Simulation summary

Within GFN1-xTB (tight binding), B6N5P (Amm2, orthorhombic) is found to have a unit-cell volume of 232.0 Å³, a number of formula units Z of 2 and a volume per atom of 9.667 Å³.
ZnSnO3 (C2/m, monoclinic) was studied in DFT-LDA, where its cell volume V equals 249.1 Å³, its number of atoms in the cell equals 20 and its volume per atom equals 12.45 Å³.
La2Se2HF (P-6m2, hexagonal) was studied in DFT (PBEsol), where its cell volume equals 118.4 Å³ and its number of atoms in the cell equals 6.
PbSnGe2 (P-4m2, tetragonal) was studied in optB86b-vdW, where its cell volume V equals 125.1 Å³ and its number of formula units Z equals 1.
Within r²SCAN+rVV10, K8TiPbO8 (P1, triclinic) is found to have a unit cell volume of 352.5 Å³, a number of atoms in the cell of 18 and a volume per atom of 19.59 Å³.
Within r2SCAN meta-GGA, half-Heusler GdPdBi is found to have a unit cell volume of 304.8 Å³ and a number of atoms in the cell of 12.
Within r2SCAN meta-GGA, RhV2S4 (C2/m, monoclinic) is found to have a unit cell volume of 224.3 Å³ and a number of formula units Z of 2.
CaAlGaSe4 (Ama2, orthorhombic) was studied in r2SCAN meta-GGA, where its unit cell volume (Z = 4) equals 712.3 Å³.
TiSi2C3 (Pmm2, orthorhombic) was studied in PET-MAD-S 1.6 (machine-learned potential), where its unit cell volume equals 134.5 Å³ and its number of formula units Z equals 2.
Within optB88-vdW, TiGaCl6 (R3, rhombohedral) is found to have a unit-cell volume (hexagonal axes, 24 atoms) of 550.9 Å³.
ScBa2TaO6 (Amm2, orthorhombic) was studied in TPSS, where its conventional cell volume equals 283.2 Å³ and its number of formula units Z equals 2.
Within PET-OMAD-S (machine-learned potential), Y3ScIn4 (Im-3m, cubic) is found to have a unit-cell volume (16 atoms) of 393.0 Å³.
Within HSE06 hybrid DFT, La3Tl (Pm-3m, cubic) is found to have a volume of the conventional unit cell of 132.2 Å³ and a number of atoms in the cell of 4.
LaYBr6 (P-6, hexagonal) was studied in MACE-MPA-0 (machine-learned potential) (remark: doubtful: it relaxed to a cell whose proportions differ from the given one's by over 8%), where its unit cell volume equals 266.5 Å³, its number of formula units Z equals 1 and its volume per atom equals 33.31 Å³.
Within r2SCAN meta-GGA, BaPa4O10 (R-3m, rhombohedral) is found to have a unit cell volume (hexagonal axes) of 645.8 Å³ and a number of formula units Z of 3.
Within r2SCAN meta-GGA, MoIr3 (P63/mmc) is found to have a unit cell volume of 115.1 Å³, a number of formula units Z of 2 and a volume per atom of 14.39 Å³.
Within r2SCAN meta-GGA, Cd2CrMoO8 (I-4m2) (remark: doubtful) is found to have a conventional cell volume (Z = 2) of 330.0 Å³.
Within HSE06 hybrid DFT, AgHg2GaTe4 (I-42m) is found to have a cell volume of 529.3 Å³ and a number of formula units Z of 2.
Within DFT (PBEsol), Ti2SnC (R3m, rhombohedral) is found to have a cell volume (hexagonal axes, 12 atoms) of 174.8 Å³ and a volume per atom of 14.57 Å³.
beta-Zr2O(PO4)2 was studied in r2SCAN meta-GGA, where its cell volume equals 691.6 Å³, its number of atoms in the cell equals 52 and its volume per atom equals 13.30 Å³.
Within MACE-MPA-0 (machine-learned potential), ScGaAl2P4 (P4/mmm, tetragonal) is found to have a unit cell volume of 136.8 Å³ and a number of formula units Z of 1.
Within r2SCAN meta-GGA, ordered Hg0.2Cd0.8Te (I-4, tetragonal) is found to have a cell volume of 704.6 Å³, a number of atoms in the cell of 20 and a volume per atom of 35.23 Å³.
SmPt2Ge2 (P4/nmm, tetragonal) was studied in PET-OMat-S (machine-learned potential), where its unit-cell volume (10 atoms) equals 191.2 Å³.
K5Hg3F12 (P-62m) was studied in r2SCAN meta-GGA, where its volume of the conventional unit cell (20 atoms) equals 352.6 Å³ and its volume per atom equals 17.63 Å³.
Within optB88-vdW, ZrSe2 (R3m, rhombohedral) is found to have a volume of the unit cell (hexagonal axes, 9 atoms) of 233.2 Å³.
BaIr2O6 (P-31m) was studied in DFT (PBEsol), where its unit-cell volume equals 134.1 Å³, its number of formula units Z equals 1 and its volume per atom equals 14.90 Å³.
TaNbP2 (P-6m2, hexagonal) was studied in optB88-vdW, where its volume of the unit cell equals 64.77 Å³ and its number of formula units Z equals 1.
Within r²SCAN+rVV10, Na3SiTe3 (P21/c, monoclinic) is found to have a unit cell volume of 850.6 Å³ and a number of formula units Z of 4.
GaB3As2BiSb (Cm, monoclinic) was studied in HSE06 hybrid DFT, where its unit-cell volume equals 299.7 Å³ and its number of formula units Z equals 2.
Within DFT (PBEsol), NaInS2 (R-3m, rhombohedral) is found to have a volume of the unit cell (hexagonal axes) of 248.9 Å³, a number of atoms in the cell of 12 and a volume per atom of 20.74 Å³.
Within DFT-LDA, Nb2RhAl3 (P63/mmc, hexagonal) is found to have a volume of the unit cell (Z = 2) of 179.8 Å³.
Within PET-OMat-S (machine-learned potential), Ti3AlC2 MAX phase is found to have a unit cell volume (Z = 2) of 153.3 Å³.